Simulation summary

TiNbGaC (#186) / r²SCAN / conventional cell volume 111.7 Å³ / number of formula units Z 2
BeSiO3 (Aem2) / GGA-PBEsol / unit-cell volume 211.4 Å³ / number of atoms in the cell 20
Bi6O8Se (#148) / GGA-PBEsol / cell volume V (hexagonal axes, Z = 3) 819.9 Å³
SbAsTe3 (#8) / rVV10 / unit cell volume (20 atoms) 653.0 Å³ / volume per atom 32.65 Å³
AlB2-type YB2 (#191) / GGA-PBEsol / unit-cell volume 35.40 Å³ / number of atoms in the cell 3
TaNbCo6 (#187) / GGA-PBEsol / volume of the unit cell 92.78 Å³ / number of formula units Z 1
Mo3Pt (#221) / PW91 / unit cell volume 62.37 Å³ / number of atoms in the cell 4
Gd2Ni2O5 (#2) / r²SCAN+U / unit cell volume (72 atoms) 924.5 Å³
MgLaAu2Zn2 (#12) / HSE / conventional cell volume 249.3 Å³ / number of formula units Z 2
InBiSb2S3Te3 (Pm) / rev-vdW-DF2 / cell volume 286.8 Å³ / number of formula units Z 1
Pt5Cu (#12) / GGA-PBEsol / cell volume (Z = 2) 174.0 Å³
Al3NAs2 (#119) / GGA-PBEsol / unit cell volume 211.7 Å³ / number of formula units Z 2 / volume per atom 17.64 Å³
Hf2CoNi (#38) / PET-OMat-S (machine-learned potential) / cell volume V (8 atoms) 128.0 Å³ / volume per atom 16.00 Å³
Hg2As3P (#7) / GGA-PBEsol / volume of the unit cell 310.8 Å³ / number of formula units Z 2
AlSiTe3 (P-31m) / DFT-LDA / unit cell volume 278.3 Å³ / number of formula units Z 2
VCoCuAl (P4mm) / SevenNet-l3i5 (machine-learned potential) (remark: doubtful: it relaxed to a cell whose proportions differ from the given one's by over 8%) / unit cell volume 50.68 Å³ / number of formula units Z 1
Ru3O4 (#227) / PET-OMat-S (machine-learned potential) / unit cell volume 646.2 Å³ / number of atoms in the cell 56 / volume per atom 11.54 Å³
AgSbO3 (Fd-3m) / B3LYP / volume of the unit cell 1122 Å³ / number of formula units Z 16 / volume per atom 14.03 Å³
MgGa2GeN4 (#82) / PET-OMat-S (machine-learned potential) / unit cell volume 190.2 Å³ / number of formula units Z 2
C49 ZrSi2 / SCAN / unit cell volume (12 atoms) 200.3 Å³ / volume per atom 16.69 Å³
rock salt HgTe / PET-OMAD-S (machine-learned potential) / unit cell volume (8 atoms) 216.0 Å³
Ca2Ni4ZnGa3 (P-4m2) / r²SCAN / cell volume 163.5 Å³ / number of atoms in the cell 10
MgLa2O4 (#139) / GGA-PBE / unit cell volume (Z = 2) 196.1 Å³ / volume per atom 14.01 Å³
Cd2Hg3STe4 (#8) / GGA-PBEsol / unit cell volume 649.3 Å³ / number of formula units Z 2 / volume per atom 32.47 Å³